DFT results

Sc$_{2}$ZnSn$_{2}$ (space group P4/mbm, #127) by r2SCAN meta-GGA => ε″ (interband, 0.5 eV) 60, ε″ (interband, 0.75 eV) 38, ε″ (interband, 1 eV) 28, ε″ (interband, 1.25 eV) 25, ε″ (interband, 1.5 eV) 23, ε″ (interband, 2 eV) 26
SrNb$_{7}$O$_{9}$ (space group P4/mmm, #123) by r2SCAN meta-GGA => ε″ (interband, 3 eV) 10, ε″ (interband, 5 eV) 6.1
Mg$_{4}$Rh$_{2}$AlSi (space group P$\bar{6}$m2, #187) by r2SCAN meta-GGA => ε″ (interband, 3 eV) 11, ε″ (interband, 5 eV) 5.5
Zr$_{2}$RuRh (space group P4/mmm, #123) by r2SCAN meta-GGA => ε″ (interband, 3 eV) 16, ε″ (interband, 5 eV) 13
La$_{2}$NiAg$_{2}$ (space group C2/m, #12) by r2SCAN meta-GGA => ε″ (interband, 3 eV) 10, ε″ (interband, 5 eV) 4.0
RhTeS$_{2}$ (space group R$\bar{3}$m, #166) by r2SCAN meta-GGA => ε″ (interband, 0.5 eV) 2.3, ε″ (interband, 0.75 eV) 7.2, ε″ (interband, 1 eV) 12, ε″ (interband, 1.25 eV) 16, ε″ (interband, 1.5 eV) 19, ε″ (interband, 2 eV) 19
ruthenium monosilicide (space group P2$_{1}$/c, #14) by r2SCAN meta-GGA => ε″ (interband, 3 eV) 22, ε″ (interband, 5 eV) 10
LuCoGa$_{5}$ (space group P4/mmm, #123) by r2SCAN meta-GGA => ε″ (interband, 3 eV) 23, ε″ (interband, 5 eV) 8.2
Ti4IrN2 (space group Cmcm) by r2SCAN meta-GGA => ε″ (interband, 0.5 eV) 57, ε″ (interband, 0.75 eV) 46, ε″ (interband, 1 eV) 26, ε″ (interband, 1.25 eV) 28, ε″ (interband, 1.5 eV) 27, ε″ (interband, 2 eV) 26
ZnPt8B2 (space group C2/m) by r2SCAN meta-GGA => ε″ (interband, 0.5 eV) 112, ε″ (interband, 0.75 eV) 60, ε″ (interband, 1 eV) 44, ε″ (interband, 1.25 eV) 32, ε″ (interband, 1.5 eV) 27, ε″ (interband, 2 eV) 19
ScIr$_{3}$B$_{3}$ (space group P6$_{3}$/m, #176) by r2SCAN meta-GGA => ε″ (interband, 0.5 eV) 70, ε″ (interband, 0.75 eV) 39, ε″ (interband, 1 eV) 29, ε″ (interband, 1.25 eV) 26, ε″ (interband, 1.5 eV) 24, ε″ (interband, 2 eV) 16
TaVRh (space group Amm2, #38) by r2SCAN meta-GGA => ε″ (interband, 0.5 eV) 110, ε″ (interband, 0.75 eV) 69, ε″ (interband, 1 eV) 54, ε″ (interband, 1.25 eV) 47, ε″ (interband, 1.5 eV) 39, ε″ (interband, 2 eV) 32
Sr$_{2}$Pt$_{2}$Zn (space group Immm, #71) by r2SCAN meta-GGA => ε″ (interband, 3 eV) 8.5, ε″ (interband, 5 eV) 5.2
Ti$_{6}$V$_{7}$ (space group R$\bar{3}$m, #166) by r2SCAN meta-GGA => ε″ (interband, 0.5 eV) 119, ε″ (interband, 0.75 eV) 67, ε″ (interband, 1 eV) 43, ε″ (interband, 1.25 eV) 40, ε″ (interband, 1.5 eV) 33, ε″ (interband, 2 eV) 34
TmAu3Al7 (space group R-3c) by r2SCAN meta-GGA => ε″ (interband, 3 eV) 22, ε″ (interband, 5 eV) 6.9
HfZrNi$_{4}$Al$_{2}$ (space group P$\bar{6}$m2, #187) by r2SCAN meta-GGA => ε″ (interband, 3 eV) 15, ε″ (interband, 5 eV) 9.2